Simulation summary

[r²SCAN] Al2GeS [I-42d]: highest polar longitudinal frequency = 428 cm-1
[r²SCAN with HSE06 band edges] Ag2Al2SeS3 [C2], point defect Va_S, 4c position, (x, y, z) = (0.25, 0.27, 0.7), growth chemical potentials minimizing the defect's E_form: formation energy with Fermi level at valence band top (charge +2) = 0.17 eV, formation energy with Fermi level at valence band top (charge 0) = 1.96 eV, formation energy with Fermi level at valence band top (charge -1) = 4.46 eV, formation energy with Fermi level at valence band top (charge -2) = 7.52 eV
[r²SCAN] Sr2Pd2SbAs [C2/m]: density = 6.330 g/cm³, mean distance to the nearest neighbour = 2.770 Å, lattice constant a = 19.81 Å, lattice constant b = 4.404 Å, lattice constant c = 7.617 Å, β of the conventional cell = 112.5 °
[r²SCAN] Li2MgGeS4 [Pmn21]: distance to the next valence band = 0.01 eV
[HSE] ZnBeTe2 [Pmn21], point defect Te_i (remark: further charges may be stable): transition level above valence band (0/-2) = 2.11 eV, transition level below conduction band (0/-2) = 0.46 eV
[r²SCAN+rVV10] amorphous silicon aluminum zirconium oxide (Si0.68Al0.19Zr0.13O1.905) (remark: a learned potential made the glass; the cells have voids; this method failed its lab check; its conductivities tend to be low): Allen-Feldman thermal conductivity at 300 K = 0.827 W/(m K), thermal diffusivity at 300 K = 0.456 mm²/s
[r²SCAN] SrVO3Cl [Pnma], 600 K: median speed (heat carriers along the best direction) = 3.4 km/s, median lifetime (heat carriers along the best direction) = 0.28 ps
[r²SCAN] Mn6Co5Zn [Cmmm]: site moments (Zn) = -0.08 μB